Simulation summary

compound; symmetry; case; functional; remark; result
PtB2; Pmmn; -; DFT-PBEsol; -; lowest optical phonon at the zone centre (negative if imaginary) 78.52 cm⁻¹
C₁₂H₄F₆; C2/c; -; r²SCAN+rVV10; -; "mean Bader basin volume (C) 9.3 Å³; mean Bader basin volume (H) 6.0 Å³; mean Bader basin volume (F) 14.5 Å³"
Ag₃CsS₂; C2/m; -; DFT-r2SCAN; -; elastic constant (C46) 6.4 GPa
KCuP2O6; C2/c; -; DFT-r2SCAN; -; hole mass (at 13° from a) 50 m_e
OsMg₂H₆; Fm3̄m; -; DFT-r2SCAN; -; "energy above hull 0.0 meV/atom; cohesive energy 3.24 eV/atom; density 5.55 g/cm³; formation energy with spin-orbit coupling -0.397 eV/atom"
CrRb₂BrCl₃; Aea2; -; DFT-HSE06; -; calculated band gap 2.9 eV
Ac₂SrH₄S₂; I4/mmm; -; r²SCAN shifted to the HSE06 gap; -; "calculated onset above band gap 1.49 eV; onset of direct absorption at 10 per μm 4.07 eV; direct absorption at 589 nm 0.00 per μm; efficiency of an ideal solar cell 0.5 μm thick by direct absorption 1.1 %"
Nb₅TiC₆(111); C2/m; sites: 1; RPA, on RPBE's structures; -; adsorption energy of Cl in the RPA -1.99 eV
ZrCe₂Sr₃N₆; C2/m; -; r²SCAN+SOC; -; "valence spin splitting 0.00 meV; valence spin splitting coefficient α 0.00 eV Å; conduction spin splitting 0.00 meV; conduction spin splitting coefficient α 0.00 eV Å"
InPtSr(101̄0); P6̄2m; slab thickness = 6.6 Å; DFT-r2SCAN; -; surface energy 0.8 J/m2
V₆BaO₁₁; P6₃/mmc; -; r²SCAN+rVV10; -; bulk modulus 208 GPa
NbZr₃C₄; R3̄m; -; DFT-r2SCAN; without LO-TO splitting; highest zone-center phonon 685 cm-1
Al₅Co₂Zr₃; P4/mbm; -; DFT-r2SCAN; -; "mean Bader charge (Zr) 1.17 e; mean Bader charge (Co) -2.92 e; mean Bader charge (Al) 0.47 e"
Sr₆GeO₈; Fm3̄m; 300 K; DFT-r2SCAN; -; "lattice thermal conductivity 4.1 W/(m K); isotopically pure lattice thermal conductivity 4.1 W/(m K); lattice thermal conductivity in 100 nm grains 2.7 W/(m K); lattice thermal diffusivity 1.9 mm²/s; isochoric heat capacity 2.14 MJ/(m³ K); heat capacity weighted anharmonic linewidth percent of frequency 4.8"
La₂TeI₂; P3̄m1; -; r²SCAN+rVV10; -; magnetic moment 0.0 μB/atom
ZnPtCoMn; F4̄3m; -; DFT-r2SCAN; -; lattice constant a 5.971 Å
ordered GaP₀.₂As₀.₈; I4̄m2; -; DFT-HSE06; -; formation energy -0.5 eV/atom
HfTiGe; P4/nmm; -; PET-OMat-S (machine-learned potential); -; lowest optical phonon at the zone centre (negative if imaginary) 92.79 cm⁻¹
InZnAsSe; R3m; negative charge carriers (e⁻); HSE06+SOC; -; "Seebeck coefficient at 900 K (doping 1e+18 per cm³) -332 μV/K; Seebeck coefficient at 900 K (doping 1e+19 per cm³) -157 μV/K"
α-Ta₂C; P3̄m1; +3.6% shear, axes [112̄0] and [11̄00]; DFT-r2SCAN; -; lowest optical phonon at the zone centre (negative if imaginary) 114.7 cm⁻¹
ordered Mg₀.₄Cd₀.₆S; Imm2; -; r²SCAN+rVV10; -; formation energy -1.1 eV/atom
Cr₂N; I4₁/amd; -; DFT-r2SCAN; -; states at the Fermi level 0.61 per eV per atom
C8H3NOS2; P21/c; -; r²SCAN+rVV10; -; volume 13 Å³/atom
Sc4RhPt5; C2/m; -; DFT-r2SCAN; -; "mean Bader charge (Sc) 1.66 e; mean Bader charge (Rh) -0.78 e; mean Bader charge (Pt) -1.17 e"
ordered Sn₂.₅Ge₀.₅Pb₂; Cm; -; DFT-PBEsol; -; volume 36 Å³/atom
ScBiS₃; P2₁/m; -; HSE06+SOC; -; undoped Seebeck coefficient (900 K) 41 μV/K
Hg3CdSe4; Pmn21; -; r²SCAN+rVV10; -; states at Fermi level with spin-orbit coupling 0.00 per eV per atom
Ga₄Ba₃; Immm; -; DFT-r2SCAN; -; "elastic constant (C44) 18.1 GPa; elastic constant (C55) 6.7 GPa; elastic constant (C66) 20.3 GPa"
Zn₄Pt₂Y; P4₂/mnm; -; DFT-r2SCAN; -; "width of hyperbolic range 0.00 eV; mean interband ε2 from 800 to 2500 nm 37"
C₁₀H₅F₅Fe; P2₁/m; -; r²SCAN+rVV10; -; "mean Bader basin volume (Fe) 10.3 Å³; mean Bader basin volume (C) 8.9 Å³; mean Bader basin volume (H) 6.9 Å³; mean Bader basin volume (F) 15.7 Å³"
BaAu11Zn; C2/m; -; DFT-r2SCAN; -; formation energy -0.3 eV/atom
CuCoHf₂; Fm3̄m; -; AM05; -; formation energy -0.2 eV/atom